Calculations on P63/mcm Zr5Si3(10-10) on Fm-3m Al(110) with r2SCAN+rVV10 yield a work of separation of 3.20 J/m², a shortest nearest-neighbour distance across the interface of 2.53 Å and a contact potential across the interface of -0.68 eV.
Calculations on CaYPtGa [No. 38] with r²SCAN yield a worst-axis ρ_0λ of 23.9 ×10⁻¹⁶ Ω m².
Calculations on Y3RuAl3Sn2 [P-62m] with MACE-MPA-0 (machine-learned potential) yield a lowest q = 0 optical phonon frequency ν_opt (minus sign if imaginary) of 96.46 cm^-1.
With r²SCAN, we obtain for Ca4PtBi [C2/c] an electric field gradient (EFG) V_zz at bismuth nuclei of 18.9 ×10²¹ V/m², a Bi-site field-gradient asymmetry parameter of 0.07, a size of the Bi NMR quadrupolar coupling C_Q of 193 MHz and a highest nuclear quadrupole resonance frequency of bismuth of 32.2 MHz.